First-principles data

crystal, space group, case, method, remark, result
MnTiSe4, P2/m, -, r2SCAN+rVV10, -, energy barrier for interlayer sliding 1.99 meV Å⁻²; interlayer slip barrier (harder-to-shear interface if there are two) 1.99 meV Å⁻²
"Fm-3m CoSi2(111) on Fm-3m ZrO2(111), fit 2", -, -, r2SCAN+rVV10, -, d_min (film–substrate) 1.70 Å; interface dipole 1.12 eV
stannite-type Cu2ZnGeTe4, -, -, r2SCAN+rVV10, -, Fermi-level DOS including spin-orbit effects 0.04 per eV per atom
Hf2TaFe, P4/mmm, -, r2SCAN meta-GGA, -, T_C 314 K; magnetic transition temperature from mean-field theory (MFT) 428 K; Weiss temperature 428 K
Li3Hf4Ni4In3Pb, R3m, temperature: 300, "Boltzmann equation in PET-MAD, on a structure that the potential relaxed and DFT didn't", -, "average κ_L at room temperature (MLIP, BTE) 2.81 W/(m K); lattice thermal conductivity along the most conductive direction at room temperature from the Boltzmann transport equation with a machine-learned potential 2.86 W/(m K); phonon thermal conductivity κ_ph in the direction where it is lowest, from the Boltzmann equation with an ML potential at room temperature 2.70 W/(m K); ratio of largest to smallest principal lattice thermal conductivity at room temperature from the phonon Boltzmann equation with a machine-learnt potential 1.06; directionally averaged lattice thermal conductivity κ_L of the isotopically pure crystal at room temperature from the phonon BTE with an ML potential 2.82 W/(m K); average phonon linewidth-to-frequency ratio at room temperature from the Boltzmann transport equation with a machine-learned interatomic potential 1.43 %"
lutetium fluoride, Pm-3m, under uniaxial strain of +2.4% in the [001] direction, DFT (PBEsol), -, ΔE vs. the undeformed cell 6.512 meV atom⁻¹; σ_uniaxial (tensile > 0) 4.822 GPa
Na4Er3InO8, R-3m, -, r2SCAN meta-GGA, -, energy above the convex hull 23 meV atom⁻¹; ρ_calc 6.61 g/cc
Be2ZnCdS4, Pm, -, DFT (PBEsol), -, ΔH_f -0.9 eV per atom
CuNb2S5O, P1, +4.5% axial strain along [010] at fixed cross-section, DFT (PBEsol), -, lowest optical phonon frequency at Γ (imaginary shown as negative) 80.04 cm-1
NbRuCo, P63/mmc, -, HSE12, -, bulk modulus B 286 GPa
C2H7ClN4O5, P21/c, at 6 GPa, r2SCAN+D3(BJ), without LO-TO splitting, highest Γ-point phonon frequency 3676 cm-1
C10H14Cl2F5N3Ti, C2/c, -, r2SCAN+rVV10, -, number of electrons in occupied 2p states per N atom 3.7; occupied N 2p band center relative to the valence band maximum -4.71 eV; number of electrons in occupied 1s states per H atom 0.7; occupied H 1s band center relative to the valence band maximum -5.87 eV; number of electrons in occupied 3d states per Ti atom 2.3; occupied Ti 3d band center relative to the valence band maximum -2.92 eV
MgZn(NH2)2F2, P21, -, DD-r2SCANH with spin-orbit coupling, -, computed band gap E_g 7.6 eV
Sr3Rh2Sb4, C2/m, -, HSE06 hybrid DFT, -, computed band gap with SOC 0.00 eV
Li4CuWO6, C2, -, r2SCAN meta-GGA, -, energy separation to the next valence band of the same spin 0.51 eV
NdSBr, P21/c, "(10-1) surface, ending in Br over Nd, from the bulk band edges", r2SCAN+rVV10, 4f levels left out, surface ionization energy 6.2 eV
Li4Cu3AcF12, Im-3, -, r2SCAN+U, -, magnitude of the Cu quadrupole coupling constant 41.2 MHz; maximum copper nuclear quadrupole resonance (NQR) frequency 20.9 MHz; principal component of the electric field gradient at the actinium site 0.00 ×10²¹ V/m²; principal component of the electric field gradient at the fluorine site 5.32 ×10²¹ V/m²; F-site field-gradient asymmetry parameter 0.07
InSb(P2O7)2, Pna2_1, "(100)-oriented surface, O-terminated, with O, a half-occupied layer of O and O beneath, from the bulk band edges", r2SCAN meta-GGA, -, surface ionization energy 9.8 eV
Ca2Au3Si, Pmm2, -, r2SCAN meta-GGA, "metallic, and in good metals electrons carry most of the heat", B/G ratio 2.35; longitudinal elastic wave velocity (v_l) 3.50 km/s; transverse speed of sound 1.82 km/s; average speed of sound 2.04 km/s; Debye temperature 217 K; minimum phonon thermal conductivity 0.51 W/(m K)
ZrVS4, Cm, -, HSE06+D3(BJ), -, V/N 19 Å3/atom
K2ScGaF6, Fm-3m, -, HSE06 hybrid DFT, -, computed direct band gap 5.09 eV; computed band gap with SOC 5.09 eV
Ca2Ni3CuSi2, P3m1, -, r2SCAN meta-GGA, "metallic, and in good metals electrons carry most of the heat", B/G ratio 1.93; longitudinal elastic wave velocity (v_l) 5.63 km/s; transverse speed of sound 3.12 km/s; average speed of sound 3.48 km/s; Debye temperature 403 K; minimum phonon thermal conductivity 1.0 W/(m K)
3C-silicon carbide, -, pair made of a B dopant on a C site and a P dopant on a Si site, HSE06 hybrid DFT, -, trap level E_t − E_v (+/0) 0.18 eV; trap depth E_c − E_t (+/0) 2.05 eV
Al5N3As2, R3m, -, PET-OMat-S (machine-learned potential), -, lowest optical phonon frequency at Γ (imaginary shown as negative) 21.30 cm-1